{"formula": "CuNb3O8", "sg": "P21/c", "case": "electrons", "xc": "r²SCAN with spin–orbit coupling", "remark": "The undoped crystal's own electrons and holes change the coefficient by 10 μV/K or more up to 10¹⁸ per cm³ at 600 K and up to 10²⁰ at 900 K, and the second set's often at heavier doping and lower temperature too. Those values hang on the gap, and on giving electrons and holes the same relaxation time. r2SCAN usually makes a gap too narrow. HSE06 gives these bands a gap of 1.76 eV; The electrons are so heavy that they may hop rather than move in bands, which the calculation assumes", "thermoelectric power (TEP) at 600 K with doping of 1e+18 per cubic centimetre [μV K⁻¹]": -574, "thermoelectric power (TEP) at 600 K with doping of 1e+19 per cubic centimetre [μV K⁻¹]": -583, "thermoelectric power (TEP) at 600 K with doping of 1e+20 per cubic centimetre [μV K⁻¹]": -390, "thermoelectric power (TEP) at 600 K with doping of 1e+21 per cubic centimetre [μV K⁻¹]": -197}
{"formula": "RbK2CdF5", "sg": "Immm", "xc": "r2SCAN", "electron occupation of the 2p subshell per fluorine atom": 5.8, "occupied F 2p band center relative to the valence band maximum [eV]": -1.50}